Simulation summary

compound	space group	method	unit-cell volume (Z = 2) [Å³]	volume per atom [Å³]
LiCrVCl6	Pnn2	PBE	381.1	21.17